First-principles data

| crystal | space group | case | theory | remark | result | lab value |
|---|---|---|---|---|---|---|
| Mg2SeS | P3m1 | magnesium vacancy, position 1a, x/a = 0, y/b = 0, z/c = 0 | r2SCAN with HSE06 band edges | - | transition level above valence band (-1/-2) 2.15 eV; transition level below conduction band (-1/-2) 1.71 eV | - |
| HfZrO4 | Pc | aluminum on the zirconium site next to the hydrogen interstitial, ordered mixed crystal | hybrid DFT (HSE06) | - | transition level above valence band (+1/0) 0.49 eV; transition level below conduction band (+1/0) 5.09 eV; transition level above valence band (0/-2) 4.42 eV; transition level below conduction band (0/-2) 1.17 eV | - |
| SbP5O14 | Pnma | antimony self-interstitial | hybrid DFT (HSE06) | - | transition level above valence band (+5/+3) 1.53 eV; transition level below conduction band (+5/+3) 4.79 eV; transition level above valence band (+3/+1) 3.35 eV; transition level below conduction band (+3/+1) 2.98 eV | - |
| GeSi7 | P-43m | interstitial H | r2SCAN with HSE06 band edges | - | transition level above valence band (+1/-1) 0.67 eV; transition level below conduction band (+1/-1) 0.29 eV | - |
| Sr2ScGaS5 | Cmc21 | sulfur vacancy, position 4a, x/a = 0, y/b = 0.29, z/c = 0.02 | r2SCAN with HSE06 band edges | further charges may be stable | transition level above valence band (+2/+1) 2.06 eV; transition level below conduction band (+2/+1) 0.87 eV; transition level above valence band (+1/0) 2.75 eV; transition level below conduction band (+1/0) 0.18 eV | - |
| amorphous Al40O60 | - | antimony on the aluminum site, site average | DFT (r2SCAN) | the same calculation in HSE06 failed its lab check; a learned potential made the glass | transition level above valence band (+2/+1) 1.58 eV; transition level above valence band (+1/0) 0.90 eV; transition level above valence band (0/-1) 4.05 eV; transition level above valence band (+2/0) 1.24 eV | - |
| Cd2BeO3 | Cmc21 | Li on Be's site | DD-RSH-CAM | further charges may be stable | transition level above valence band (+1/-1) 1.46 eV; transition level below conduction band (+1/-1) 1.64 eV | - |
| Y2Se3 | Fddd | magnesium on the yttrium site, 16g site at (0.12, 0.12, 0.04) | r2SCAN+rVV10 with HSE06 band edges | further charges may be stable | transition level above valence band (0/-1) 0.39 eV; transition level below conduction band (0/-1) 1.69 eV | - |
| 4H-ZnS | - | aluminum on the zinc site, position 2a, x/a = 0, y/b = 0, z/c = 0 | r2SCAN with HSE06 band edges | - | transition level above valence band (+1/0) 3.37 eV; transition level below conduction band (+1/0) 0.04 eV | ZnS (phase not stated): defect level below the conduction band 0.1 eV (for Al, donor, Al on Zn site), defect level below the conduction band 180 meV (for Al, donor) |
| Rb2PtCl6 | Fm-3m | lithium interstitial | r2SCAN+rVV10 with HSE06 band edges | further charges may be stable | transition level above valence band (+1/0) 2.11 eV; transition level below conduction band (+1/0) 1.04 eV | - |
| Y2Te3 | R-3m | magnesium on the yttrium site | DD-RSH-CAM | - | transition level above valence band (0/-1) 0.05 eV; transition level below conduction band (0/-1) 1.62 eV | - |
| Ba2SrWO6 | R-3 | potassium on the barium site | hybrid DFT (HSE06) | - | transition level above valence band (+1/-1) 1.10 eV; transition level below conduction band (+1/-1) 3.34 eV | - |
| Ruddlesden-Popper Ca3Ti2O7 | - | hydrogen interstitial | hybrid DFT (HSE06) | - | transition level above valence band (+1/-1) 3.90 eV; transition level below conduction band (+1/-1) 0.16 eV | - |
| Na2LuMoO4(PO4) | Ibca | antisite sodium on the lutetium sublattice | r2SCAN with HSE06 band edges | further charges may be stable | transition level above valence band (-1/-2) 2.33 eV; transition level below conduction band (-1/-2) 3.38 eV | - |
| monoclinic HfO2 | P21/c | barium on the hafnium site next to fluorine on the oxygen site | hybrid DFT (HSE06) | the host may rearrange around Ba_Hf–F_O(+1) | transition level above valence band (+1/-1) 1.38 eV; transition level below conduction band (+1/-1) 4.31 eV | - |
| 4H-SiC | P63mc | P on C's site next to interstitial C | hybrid DFT (HSE06) | P_C–C_i(0) is lower with its parts further apart | transition level above valence band (+1/0) 2.09 eV; transition level below conduction band (+1/0) 1.05 eV; transition level above valence band (0/-1) 2.31 eV; transition level below conduction band (0/-1) 0.83 eV | - |